{"compound": "Ge38Sb24Se38 glass", "method": "r2SCAN+rVV10", "remark": "a learned potential made the glass", "ρ [g cm⁻³]": 5.205, "E [GPa]": 32.710, "mean coordination number (MCN)": 3.037, "average bond length [Å]": 2.573, "energy of formation ΔE_f [eV atom⁻¹]": -0.044}
{"compound": "Tb2Cr2C3", "space_group": "C2/m", "method": "r²SCAN", "mass density [g cm⁻³]": 8.01, "decomposition energy ΔE_d (compound minus competing phases) [meV/atom]": -11, "DOS at E_F [per eV per atom]": 0.43}
{"compound": "Al0.73Si0.27OxNy glass (N/(N+O) = 0.26)", "method": "r2SCAN+rVV10", "remark": "a learned potential made the glass", "ρ [g cm⁻³]": 3.039, "E [GPa]": 171.431, "mean cationic coordination number ⟨CN⟩": 4.302, "average bond length [Å]": 1.792, "energy of formation ΔE_f [eV atom⁻¹]": -2.606}
{"compound": "SnMoO4", "space_group": "P2_13", "system": "no spin", "method": "r2SCAN+U+rVV10", "mass density [g cm⁻³]": 4.95}
{"compound": "AlBF6", "space_group": "Fm-3m", "method": "r²SCAN", "mass density [g cm⁻³]": 3.20, "decomposition energy ΔE_d (compound minus competing phases) [meV/atom]": 437, "cohesive energy of the solid [eV atom⁻¹]": 4.88}
{"compound": "CsCl3", "space_group": "R-3m", "method": "HSE06", "mass density [g cm⁻³]": 1.978, "avg. NN distance r_NN [Å]": 2.586, "cell parameter a [Å]": 5.721, "cell parameter along the c axis [Å]": 21.26, "mean radius of the first coordination shell around the chlorine site [Å]": 2.268}
{"compound": "Li7O2", "space_group": "P2_1/m", "method": "r²SCAN", "mass density [g cm⁻³]": 1.17, "decomposition energy ΔE_d (compound minus competing phases) [meV/atom]": 26, "cohesive energy of the solid [eV atom⁻¹]": 3.15, "DOS at E_F [per eV per atom]": 0.16}
{"compound": "Ba2NdNbO6", "space_group": "C2/m", "method": "r²SCAN", "mass density [g cm⁻³]": 6.36, "lab value": "Ba2NdNbO6 (Fm-3m): density = 6.534 g/cm³"}
{"compound": "AgIn7Nb8F48", "space_group": "R-3", "method": "r²SCAN", "mass density [g cm⁻³]": 3.55, "decomposition energy ΔE_d (compound minus competing phases) [meV/atom]": 33, "cohesive energy of the solid [eV atom⁻¹]": 4.73}
{"compound": "amorphous Co79P21", "method": "r²SCAN", "remark": "a learned potential made the glass", "ρ [g cm⁻³]": 8.10}
{"compound": "V6CoSi", "space_group": "Pm-3", "method": "r²SCAN", "mass density [g cm⁻³]": 6.49, "decomposition energy ΔE_d (compound minus competing phases) [meV/atom]": 30, "cohesive energy of the solid [eV atom⁻¹]": 4.98, "DOS at E_F [per eV per atom]": 1.28}
{"compound": "As27Ge7Se56.1Te9.9 glass", "method": "a learned potential", "ρ [g cm⁻³]": 4.348, "total atom concentration [atoms/nm³]": 31.836, "average CN": 2.423}
{"compound": "Mn12Fe17", "space_group": "Fmm2", "method": "r²SCAN", "mass density [g cm⁻³]": 7.23, "decomposition energy ΔE_d (compound minus competing phases) [meV/atom]": 168, "cohesive energy of the solid [eV atom⁻¹]": 3.90, "DOS at E_F [per eV per atom]": 0.82}
{"compound": "Sr3RuCu2", "space_group": "P6_3/mcm", "method": "r²SCAN", "mass density [g cm⁻³]": 4.38, "decomposition energy ΔE_d (compound minus competing phases) [meV/atom]": 111, "cohesive energy of the solid [eV atom⁻¹]": 3.18, "DOS at E_F [per eV per atom]": 0.68}
{"compound": "NbP2Se7", "space_group": "C2/m", "method": "r2SCAN+rVV10", "mass density [g cm⁻³]": 4.23, "decomposition energy ΔE_d (compound minus competing phases) [meV/atom]": 15, "cohesive energy of the solid [eV atom⁻¹]": 3.62}
{"compound": "In2O3-SiO2 glass (40 mol% SiO2, balance In2O3)", "method": "r2SCAN+rVV10", "remark": "a learned potential made the glass", "ρ [g cm⁻³]": 5.796, "E [GPa]": 103.613, "mean cationic coordination number ⟨CN⟩": 5.277, "average bond length [Å]": 2.059, "energy of formation ΔE_f [eV atom⁻¹]": -2.115}
{"compound": "Zr5Al2B3", "space_group": "R-3m", "method": "r²SCAN", "mass density [g cm⁻³]": 5.019, "avg. NN distance r_NN [Å]": 2.525, "cell parameter a [Å]": 3.409, "cell parameter along the c axis [Å]": 53.48, "mean distance between the boron site and the 6 closest atoms [Å]": 2.401}
{"compound": "MoTe", "space_group": "C2/m", "method": "r2SCAN+rVV10", "mass density [g cm⁻³]": 7.04, "decomposition energy ΔE_d (compound minus competing phases) [meV/atom]": 4, "cohesive energy of the solid [eV atom⁻¹]": 4.50, "DOS at E_F [per eV per atom]": 0.36}
{"compound": "amorphous Fe63B22Zr15", "method": "r²SCAN", "remark": "a learned potential made the glass", "ρ [g cm⁻³]": 7.10}
{"compound": "CaSiTe3", "space_group": "R-3", "method": "r2SCAN+rVV10", "mass density [g cm⁻³]": 4.68, "decomposition energy ΔE_d (compound minus competing phases) [meV/atom]": 165, "cohesive energy of the solid [eV atom⁻¹]": 3.56, "DOS at E_F [per eV per atom]": 0.68}
{"compound": "MnNi4Ga3", "space_group": "R-3m", "method": "r²SCAN", "mass density [g cm⁻³]": 8.64, "decomposition energy ΔE_d (compound minus competing phases) [meV/atom]": 26, "cohesive energy of the solid [eV atom⁻¹]": 4.17, "DOS at E_F [per eV per atom]": 0.44}
{"compound": "Zr24W7ReN48", "space_group": "Cm", "method": "r²SCAN", "mass density [g cm⁻³]": 7.21, "cohesive energy of the solid [eV atom⁻¹]": 6.77}
{"compound": "Fe3CoPd2", "space_group": "P4/mmm", "method": "PBEsol", "mass density [g cm⁻³]": 9.747, "avg. NN distance r_NN [Å]": 2.533, "cell parameter a [Å]": 2.685, "cell parameter along the c axis [Å]": 10.38, "mean distance between the palladium site and the 12 closest atoms [Å]": 2.659}
{"compound": "ThZr3Ir4", "space_group": "Pmm2", "method": "r²SCAN", "mass density [g cm⁻³]": 13.40, "cohesive energy of the solid [eV atom⁻¹]": 7.35, "DOS at E_F [per eV per atom]": 0.692}
{"compound": "Li2PtAl3O6", "space_group": "R-3m", "method": "PBEsol", "mass density [g cm⁻³]": 6.07, "DOS at E_F [per eV per atom]": 0.05}
{"compound": "bcc Au", "method": "r²SCAN", "mass density [g cm⁻³]": 18.56, "decomposition energy ΔE_d (compound minus competing phases) [meV/atom]": 22, "cohesive energy of the solid [eV atom⁻¹]": 3.37, "DOS at E_F [per eV per atom]": 0.27, "lab value": "Au (Fm-3m): cohesive energy = 368 kJ/mol (heat of sublimation); Au (native gold, Fm-3m): density = 19.3 g/cm³"}
{"compound": "Fe4AsP3Se4", "space_group": "P1", "method": "HSE06", "mass density [g cm⁻³]": 6.775, "avg. NN distance r_NN [Å]": 2.287, "cell parameter a [Å]": 5.724, "unit cell dimension b [Å]": 5.700, "cell parameter along the c axis [Å]": 5.764, "average distance between P and its 4 nearest neighbours [Å]": 2.320}
{"compound": "Ba3Mo2As4", "space_group": "Cm", "method": "r²SCAN", "mass density [g cm⁻³]": 5.67, "decomposition energy ΔE_d (compound minus competing phases) [meV/atom]": 47, "cohesive energy of the solid [eV atom⁻¹]": 4.14, "DOS at E_F [per eV per atom]": 0.07}
{"compound": "TiNbS", "space_group": "P4/nmm", "method": "rev-vdW-DF2", "mass density [g cm⁻³]": 5.84, "decomposition energy ΔE_d (compound minus competing phases) [meV/atom]": 103, "DOS at E_F [per eV per atom]": 0.60}
{"compound": "Zn2TeS", "space_group": "Cm", "method": "r2SCAN+rVV10", "mass density [g cm⁻³]": 5.15, "decomposition energy ΔE_d (compound minus competing phases) [meV/atom]": 48, "cohesive energy of the solid [eV atom⁻¹]": 2.94}
{"compound": "GeH4", "space_group": "I-43m", "method": "HSE06+D3", "mass density [g cm⁻³]": 1.617, "avg. NN distance r_NN [Å]": 1.523, "mean distance between the germanium site and the 4 closest atoms [Å]": 1.523}
{"compound": "Sc3Ru4In", "space_group": "Im-3m", "method": "revTPSS", "mass density [g cm⁻³]": 8.47, "DOS at E_F [per eV per atom]": 1.05}